Calculated properties

According to SevenNet-0 (machine-learned potential), Co2NiCuAl4 [Pmm2] has a volume of 12 Å³/atom.
At the r²SCAN with spin–orbit coupling level, free holes in monoclinic Cu2SiS3 [Cc] shows a Seebeck coefficient at 600 K (doping 1e+18 per cm³) of 736 μV/K, a Seebeck coefficient at 600 K (doping 1e+19 per cm³) of 538 μV/K, a Seebeck coefficient at 600 K (doping 1e+20 per cm³) of 342 μV/K and a Seebeck coefficient at 600 K (doping 1e+21 per cm³) of 160 μV/K.
At the r²SCAN+rVV10 with HSE06 band edges level, O on Br's site in NaBr·2H2O [P21/c] (in the growth that favours it most) (remark: further charges may be stable) shows a formation energy with Fermi level in mid gap of 1.57 eV.
According to r²SCAN+U, Co2Fe3Ti(PO4)6 [R3] has an electron mass (in the ab plane) of 21 m_e and an electron mass (along c) of 8.0 m_e.